CeTiV₂O₆ (P1) by r2SCAN+U → electron density of states mass 13 m_e, effective density of conduction states at 300 K 1.1e+21 per cm³, distance to the next conduction band of its spin 0.40 eV, hole density of states mass 36 m_e, effective density of valence states at 300 K 5.4e+21 per cm³, distance to the next valence band of its spin 0.35 eV
Fe₄Ni₅Zn (Pmmm), (001) surface by r²SCAN → surface energy 1.96 J/m²
EuRhGe₃ (I4mm), (001) surface, half a plane of Eu termination above Ge by r²SCAN → work function 3.08 eV
Pd₃Al₂ (I4/mmm) by r²SCAN → unscreened plasma energy of free electrons 7.08 eV, least unscreened plasma energy over polarisations 5.67 eV, lowest plasmon 17.50 eV, plasmonic quality −ε1/ε2 at 633 nm 1.4, sunlight absorbed by an opaque piece 28 %, daylight through a 10 nm film 50 %
Ba₂MnPd₃Sb₄ (P4̄m2) by r2SCAN+rVV10 → states at the Fermi level 0.38 per eV per atom
MoCu₂Au₂ (P3̄m1), on the lattice of MoPd2Au2 by GGA-PBEsol → lowest optical phonon at the zone centre (negative if imaginary) 22.94 cm⁻¹
Ca₂Ru₃O₈ (C2/m) by r²SCAN → energy above hull 35 meV/atom, cohesive energy 5.36 eV/atom, density 5.11 g/cm³
Ba₆BiSb₂As (P2₁/c) by r2SCAN+rVV10 shifted to the HSE06 gap → calculated onset above band gap 0.17 eV, onset of direct absorption at 10 per μm 1.83 eV, direct absorption at 589 nm 23 per μm, efficiency of an ideal solar cell 0.5 μm thick by direct absorption 28.5 %